DFT results

Cs₃NaPt₂(CN)₈·3H₂O in C2/c by r2SCAN+rVV10 -> O 2p PDOS per atom integrated over occupied states 5.0, centroid of the occupied O 2p PDOS (E_VBM = 0) -4.16 eV, N 2p PDOS per atom integrated over occupied states 3.6, centroid of the occupied N 2p PDOS (E_VBM = 0) -3.13 eV, H 1s PDOS per atom integrated over occupied states 0.4, centroid of the occupied H 1s PDOS (E_VBM = 0) -7.49 eV
C₆H₉NO₄ in P2₁2₁2₁ by r2SCAN+rVV10 -> C 2p PDOS per atom integrated over occupied states 2.5, centroid of the occupied C 2p PDOS (E_VBM = 0) -5.48 eV, H 1s PDOS per atom integrated over occupied states 0.6, centroid of the occupied H 1s PDOS (E_VBM = 0) -5.61 eV, O 2p PDOS per atom integrated over occupied states 4.6, centroid of the occupied O 2p PDOS (E_VBM = 0) -3.55 eV
Bi1 S2 Y4 in Cmcm by r2SCAN+rVV10 -> Y 4d PDOS per atom integrated over occupied states 2.2, normalized first moment of the occupied Y 4d projected density of states about E_F -2.64 eV, Bi 6s PDOS per atom integrated over occupied states 1.6, normalized first moment of the occupied Bi 6s projected density of states about E_F -11.48 eV, Bi 6p PDOS per atom integrated over occupied states 3.8, normalized first moment of the occupied Bi 6p projected density of states about E_F -3.04 eV
Mn2GaSe4 in Fd-3m by r²SCAN -> Mn 3d PDOS per atom integrated over occupied states 5.3, normalized first moment of the occupied Mn 3d projected density of states about E_F -3.49 eV, Ga 4s PDOS per atom integrated over occupied states 1.1, normalized first moment of the occupied Ga 4s projected density of states about E_F -7.99 eV, Ga 4p PDOS per atom integrated over occupied states 1.7, Se 4p PDOS per atom integrated over occupied states 4.7
Al1 Mo2 in P3̄m1 by r²SCAN -> Mo 4d PDOS per atom integrated over occupied states 5.3, normalized first moment of the occupied Mo 4d projected density of states about E_F -2.64 eV, Al 3p PDOS per atom integrated over occupied states 2.2, normalized first moment of the occupied Al 3p projected density of states about E_F -3.65 eV
Ba1 Ga5 Pt3 in Cmcm by r²SCAN -> Ba 5p PDOS per atom integrated over occupied states 6.0, normalized first moment of the occupied Ba 5p projected density of states about E_F -13.55 eV, Pt 5d PDOS per atom integrated over occupied states 9.0, normalized first moment of the occupied Pt 5d projected density of states about E_F -3.72 eV, Ga 4s PDOS per atom integrated over occupied states 1.1, normalized first moment of the occupied Ga 4s projected density of states about E_F -6.86 eV
MnSn2SbSe5 in Cmc21 by r2SCAN+rVV10 -> Mn 3d PDOS per atom integrated over occupied states 5.3, centroid of the occupied Mn 3d PDOS (E_VBM = 0) -3.30 eV, Sn 5s PDOS per atom integrated over occupied states 1.9, centroid of the occupied Sn 5s PDOS (E_VBM = 0) -5.75 eV, Sn 5p PDOS per atom integrated over occupied states 1.8, Sb 5s PDOS per atom integrated over occupied states 1.9
Ir6 La1 Sn4 in P6̄m2 by r²SCAN -> La 5d PDOS per atom integrated over occupied states 2.1, normalized first moment of the occupied La 5d projected density of states about E_F -2.85 eV, La 4f PDOS per atom integrated over occupied states 0.2, normalized first moment of the occupied La 4f projected density of states about E_F -1.79 eV, Ir 5d PDOS per atom integrated over occupied states 8.2, normalized first moment of the occupied Ir 5d projected density of states about E_F -2.64 eV
Sc3OsC4 in Immm by r²SCAN -> Sc 3d PDOS per atom integrated over occupied states 1.8, normalized first moment of the occupied Sc 3d projected density of states about E_F -3.32 eV, Os 5d PDOS per atom integrated over occupied states 6.8, normalized first moment of the occupied Os 5d projected density of states about E_F -3.31 eV, C 2p PDOS per atom integrated over occupied states 3.3, normalized first moment of the occupied C 2p projected density of states about E_F -4.81 eV
Al4 La2 Pt3 Sc1 in P4̄m2 by r²SCAN -> La 5d PDOS per atom integrated over occupied states 2.2, normalized first moment of the occupied La 5d projected density of states about E_F -2.26 eV, La 4f PDOS per atom integrated over occupied states 0.2, normalized first moment of the occupied La 4f projected density of states about E_F -1.82 eV, Sc 3d PDOS per atom integrated over occupied states 1.8, normalized first moment of the occupied Sc 3d projected density of states about E_F -1.66 eV
Br5 Te2 Zr1 in C2/m by r2SCAN+rVV10 -> Zr 4d PDOS per atom integrated over occupied states 2.5, Te 5s PDOS per atom integrated over occupied states 1.9, centroid of the occupied Te 5s PDOS (E_VBM = 0) -10.53 eV, Te 5p PDOS per atom integrated over occupied states 3.7, centroid of the occupied Te 5p PDOS (E_VBM = 0) -2.28 eV, Br 4p PDOS per atom integrated over occupied states 5.4
Nb1 Sc1 Zr3 in P1̄ by r²SCAN -> Sc 3d PDOS per atom integrated over occupied states 1.8, normalized first moment of the occupied Sc 3d projected density of states about E_F -1.12 eV, Zr 4d PDOS per atom integrated over occupied states 3.1, normalized first moment of the occupied Zr 4d projected density of states about E_F -1.46 eV, Nb 4d PDOS per atom integrated over occupied states 4.3, normalized first moment of the occupied Nb 4d projected density of states about E_F -1.65 eV
As1 Si3 V12 in Pmmm by r²SCAN -> V 3d PDOS per atom integrated over occupied states 4.0, normalized first moment of the occupied V 3d projected density of states about E_F -1.53 eV, Si 3p PDOS per atom integrated over occupied states 3.2, normalized first moment of the occupied Si 3p projected density of states about E_F -3.50 eV, As 4s PDOS per atom integrated over occupied states 1.5, normalized first moment of the occupied As 4s projected density of states about E_F -12.54 eV
Sr3LaTi4O12 in Amm2 by r2SCAN+U -> La 5d PDOS per atom integrated over occupied states 1.1, normalized first moment of the occupied La 5d projected density of states about E_F -5.83 eV, La 4f PDOS per atom integrated over occupied states 0.2, normalized first moment of the occupied La 4f projected density of states about E_F -4.74 eV, Ti 3d PDOS per atom integrated over occupied states 2.0, normalized first moment of the occupied Ti 3d projected density of states about E_F -5.91 eV
Ga2 Po1 Se2 in I4₁md by r2SCAN+rVV10 -> Ga 4s PDOS per atom integrated over occupied states 1.1, centroid of the occupied Ga 4s PDOS (E_VBM = 0) -6.73 eV, Ga 4p PDOS per atom integrated over occupied states 1.8, Po 6p PDOS per atom integrated over occupied states 4.2, centroid of the occupied Po 6p PDOS (E_VBM = 0) -1.53 eV, Se 4p PDOS per atom integrated over occupied states 4.4
Au1 Ba1 Ni1 P1 in P4/nmm by r²SCAN -> Ba 5p PDOS per atom integrated over occupied states 6.0, normalized first moment of the occupied Ba 5p projected density of states about E_F -13.85 eV, Ni 3d PDOS per atom integrated over occupied states 8.9, normalized first moment of the occupied Ni 3d projected density of states about E_F -2.36 eV, Au 5d PDOS per atom integrated over occupied states 9.8, normalized first moment of the occupied Au 5d projected density of states about E_F -4.41 eV
In2 Pd1 Y1 in I4mm by r²SCAN -> Y 4d PDOS per atom integrated over occupied states 2.1, normalized first moment of the occupied Y 4d projected density of states about E_F -2.22 eV, Pd 4d PDOS per atom integrated over occupied states 9.3, normalized first moment of the occupied Pd 4d projected density of states about E_F -3.30 eV, In 5s PDOS per atom integrated over occupied states 1.1, normalized first moment of the occupied In 5s projected density of states about E_F -5.89 eV
Cl1 F6 O2 Sb1 in P2/c by r2SCAN+rVV10 -> O 2p PDOS per atom integrated over occupied states 4.3, centroid of the occupied O 2p PDOS (E_VBM = 0) -3.03 eV, F 2p PDOS per atom integrated over occupied states 5.6, centroid of the occupied F 2p PDOS (E_VBM = 0) -1.27 eV
Ga3 La2 Ni2 in C2/m by r²SCAN -> La 5d PDOS per atom integrated over occupied states 2.3, normalized first moment of the occupied La 5d projected density of states about E_F -2.05 eV, La 4f PDOS per atom integrated over occupied states 0.2, normalized first moment of the occupied La 4f projected density of states about E_F -1.47 eV, Ni 3d PDOS per atom integrated over occupied states 8.8, normalized first moment of the occupied Ni 3d projected density of states about E_F -1.92 eV
Al3 Ca3 Ni1 Sn2 in P6̄2m by r²SCAN -> Sn 5p PDOS per atom integrated over occupied states 3.5, normalized first moment of the occupied Sn 5p projected density of states about E_F -1.91 eV
C₁₁H₉F₂N₃O in P1̄ by r2SCAN+rVV10 -> C 2p PDOS per atom integrated over occupied states 2.7, centroid of the occupied C 2p PDOS (E_VBM = 0) -4.80 eV, H 1s PDOS per atom integrated over occupied states 0.7, centroid of the occupied H 1s PDOS (E_VBM = 0) -5.41 eV, O 2p PDOS per atom integrated over occupied states 4.6, centroid of the occupied O 2p PDOS (E_VBM = 0) -2.84 eV
Ca1 Ga2 O6 Sn1 in R3̄ by r²SCAN -> Sn 5p PDOS per atom integrated over occupied states 0.9, centroid of the occupied Sn 5p PDOS (E_VBM = 0) -3.09 eV, O 2p PDOS per atom integrated over occupied states 5.0, centroid of the occupied O 2p PDOS (E_VBM = 0) -1.71 eV
CH₇N₃O₄S in P2₁/c by r2SCAN+rVV10 -> N 2p PDOS per atom integrated over occupied states 4.2, centroid of the occupied N 2p PDOS (E_VBM = 0) -4.70 eV, S 3p PDOS per atom integrated over occupied states 1.3, centroid of the occupied S 3p PDOS (E_VBM = 0) -6.19 eV
Ba1 In2 Sn2 in I4/mmm by r²SCAN -> Ba 5p PDOS per atom integrated over occupied states 6.0, normalized first moment of the occupied Ba 5p projected density of states about E_F -14.58 eV, In 5s PDOS per atom integrated over occupied states 1.1, normalized first moment of the occupied In 5s projected density of states about E_F -6.09 eV, In 5p PDOS per atom integrated over occupied states 2.3, normalized first moment of the occupied In 5p projected density of states about E_F -3.37 eV
La3Pt4Al7 in C2/m by r²SCAN -> Al 3p PDOS per atom integrated over occupied states 2.1, normalized first moment of the occupied Al 3p projected density of states about E_F -3.27 eV
C1 Cu1 Ni1 Sc2 in P4/mmm by r²SCAN -> Sc 3d PDOS per atom integrated over occupied states 1.9, normalized first moment of the occupied Sc 3d projected density of states about E_F -2.35 eV, Ni 3d PDOS per atom integrated over occupied states 8.6, normalized first moment of the occupied Ni 3d projected density of states about E_F -2.62 eV, Cu 3d PDOS per atom integrated over occupied states 9.7, normalized first moment of the occupied Cu 3d projected density of states about E_F -3.07 eV
Mn2TiGa in P4/mmm by r²SCAN -> Mn 3d PDOS per atom integrated over occupied states 5.8, normalized first moment of the occupied Mn 3d projected density of states about E_F -2.21 eV, Ti 3d PDOS per atom integrated over occupied states 3.0, normalized first moment of the occupied Ti 3d projected density of states about E_F -1.81 eV, Ga 4s PDOS per atom integrated over occupied states 1.2, normalized first moment of the occupied Ga 4s projected density of states about E_F -7.38 eV
Al2 Hg1 Li8 in R3̄m by r²SCAN -> Hg 5d PDOS per atom integrated over occupied states 10, normalized first moment of the occupied Hg 5d projected density of states about E_F -7.56 eV, Al 3p PDOS per atom integrated over occupied states 3.0, normalized first moment of the occupied Al 3p projected density of states about E_F -1.51 eV
Ba2 Cu3 Nd1 O6 in P4/mmm by r2SCAN+U -> Ba 5p PDOS per atom integrated over occupied states 5.9, centroid of the occupied Ba 5p PDOS (E_VBM = 0) -11.42 eV, Nd 5d PDOS per atom integrated over occupied states 1.3, centroid of the occupied Nd 5d PDOS (E_VBM = 0) -3.46 eV, Cu 3d PDOS per atom integrated over occupied states 9.4, centroid of the occupied Cu 3d PDOS (E_VBM = 0) -3.49 eV
Ca2 O6 Sr1 W1 in R3̄ by r²SCAN -> W 5d PDOS per atom integrated over occupied states 3.0, centroid of the occupied W 5d PDOS (E_VBM = 0) -3.81 eV, O 2p PDOS per atom integrated over occupied states 5.1, centroid of the occupied O 2p PDOS (E_VBM = 0) -1.69 eV
CaFe2NpO6 in P1 by r2SCAN+U -> O 2p PDOS per atom integrated over occupied states 4.9, centroid of the occupied O 2p PDOS (E_VBM = 0) -3.75 eV
In3 La4 Mg1 in I4/mmm by r²SCAN -> In 5p PDOS per atom integrated over occupied states 2.1, normalized first moment of the occupied In 5p projected density of states about E_F -1.36 eV